| formula | theory | result |
|---|---|---|
| I-42d ZnGeP2(100) on I-42d ZnGeAs2(100), fit 3 | r2SCAN+rVV10 | minimum film–substrate interatomic distance 2.36 angstrom |
| I-42d ZnSnSb2(100) on F-43m AlSb(100), fit 2 | r2SCAN+rVV10 | minimum film–substrate interatomic distance 2.63 angstrom |
| hexagonal V2AlC (0001)/SnSe (100) [Pnma] | r2SCAN+rVV10 | shortest distance across the interface 2.40 angstrom; interface dipole potential 0.38 eV |
| monoclinic Cu6Sn5 (001)/tetragonal HfO2 (001) | r2SCAN+rVV10 | shortest distance across the interface 1.98 angstrom; interface dipole potential 0.373 eV |